At the r²SCAN level, Ac2O3 in P-3m1 shows a unit-cell volume (Z = 1) of 91.64 Å³.
According to SevenNet-l3i5 (machine-learned potential), V<sub>3</sub>SrO<sub>8</sub> in C2/m has a unit-cell volume (Z = 2) of 361.2 Å³.
According to r²SCAN, MgO in Fm-3m has a unit-cell volume of 73.72 Å³ and a number of formula units Z of 4.
According to r²SCAN, Mo<sub>2</sub>Nb<sub>2</sub>Ba<sub>3</sub>O<sub>12</sub> in Fdd2 has a unit-cell volume (Z = 8) of 2092 Å³.
At the GGA-PBEsol level, Cr<sub>2</sub>VC<sub>2</sub> in Cmcm shows a unit-cell volume (20 atoms) of 179.0 Å³ and a volume per atom of 8.950 Å³.
According to r²SCAN+rVV10, SnCdO<sub>2</sub> in I-42d has a unit-cell volume of 277.8 Å³ and a number of atoms in the cell of 16.
According to r²SCAN, ReRa<sub>2</sub>AgS<sub>5</sub>O in I4mm has a unit-cell volume (20 atoms) of 464.4 Å³.
According to AM05, α-tungsten has a unit-cell volume of 31.18 Å³, a number of atoms in the cell of 2 and a volume per atom of 15.59 Å³.
According to HSE, Pt<sub>2</sub>ZnO<sub>5</sub> in Pmn2<sub>1</sub> has a unit-cell volume (32 atoms) of 346.2 Å³.
At the r²SCAN+rVV10 level, Sr2As in Fm-3m shows a unit-cell volume of 404.2 Å³ and a number of atoms in the cell of 12.
According to GGA-PBEsol, AlCu<sub>2</sub>Ir in R3m has a unit-cell volume (hexagonal axes, 24 atoms) of 303.9 Å³ and a volume per atom of 12.66 Å³.
According to PET-OMAD-S+D3(BJ) (machine-learned potential), bismuth sulfoiodide in C2/m has a unit-cell volume of 333.5 Å³ and a number of formula units Z of 4.
According to vdW-DF3-opt2, rock-salt zirconium carbide in Fm-3m has a unit-cell volume of 103.2 Å³, a number of atoms in the cell of 8 and a volume per atom of 12.90 Å³.
At the LDA level, Al<sub>2</sub>Rh<sub>3</sub>Y in P6/mmm shows a unit-cell volume of 96.82 Å³, a number of formula units Z of 1 and a volume per atom of 16.14 Å³.
At the GGA-PBEsol level, GaSnCu<sub>2</sub>P<sub>4</sub> in I-4 shows a unit-cell volume of 312.1 Å³ and a number of formula units Z of 2.
According to MACE-MPA-0 (machine-learned potential), InPd<sub>2</sub>Ce<sub>2</sub> in P4/mbm has a unit-cell volume (Z = 2) of 235.1 Å³ and a volume per atom of 23.51 Å³.